MgZnSc6Ti8N16 [Pmm2] was studied in r²SCAN, where its middle principal plasma frequency normalised by the highest equals 0.96, its solar-weighted absorptance of a planar surface equals 57 %, its light transmittance τv of a layer of thickness 10 nm under daylight illumination equals 63 %, its localised surface plasmon Q factor (−ε1/ε2) for 633 nm light equals 0.00, its R at 633 nm equals 19 % and its 633 nm reflectivity contrast between light polarizations equals 3 points.
Within r2SCAN+rVV10, tetragonal Li₃IrIn₄ [#139] is found to have a middle principal plasma frequency normalised by the highest of 1, a solar-weighted absorptance of a planar surface of 41 % and a localised surface plasmon Q factor (−ε1/ε2) for 300 nm light of 0.46.
Within r²SCAN, rhombohedral Fe₈Al₃ [#166] is found to have a middle principal plasma frequency normalised by the highest of 1, a solar-weighted absorptance of a planar surface of 38 %, a light transmittance τv of a layer of thickness 10 nm under daylight illumination of 26.6 %, a localised surface plasmon Q factor (−ε1/ε2) for 555 nm light of 0.28, a R at 555 nm of 56 % and a 555 nm reflectivity contrast between light polarizations of 0 points.